Simulation summary

formula; symmetry; case; theory; remark; result; observed
RbBCl3; Pnnm; -; r2SCAN+rVV10; -; "mean Bader charge on rubidium atoms 0.88 e; mean Bader charge on boron atoms 1.35 e; mean Bader charge on chlorine atoms -0.74 e"; -
AgI4Ni; C2; -; LDA; doubtful: it includes the strain energy of another functional's geometry; ΔEf -0.40 eV per atom; -
InP; -; temperature: 300, grain: 20; r2SCAN+rVV10; -; "lattice contribution to the thermal conductivity at 300 K, maximized over direction (Boltzmann equation, r2SCAN functional) 70.73 W m⁻¹ K⁻¹; κL (avg., isotopically pure, 300 K, r2SCAN-BTE) 71.43 W m⁻¹ K⁻¹; fractional four-phonon contribution to the inverse lifetime of heat-carrying phonons at 300 K from Boltzmann transport theory at the r2SCAN level 33.6 %; mean free path above which phonons carry half of the heat at 300 K (Boltzmann transport, r²SCAN) 738.4 nm; lattice thermal conductivity along the a axis at 300 K from the Boltzmann transport equation with r2SCAN 70.73 W m⁻¹ K⁻¹; r2SCAN lattice thermal conductivity κL in the b direction at 300 K from the phonon Boltzmann equation 70.73 W m⁻¹ K⁻¹"; thermal conductivity 68 W/(m K) (cubic, 300 K)
defect pyrochlore NbO3Tl; -; -; r2SCAN+rVV10; -; atomic volume 15.0 Å³/atom; -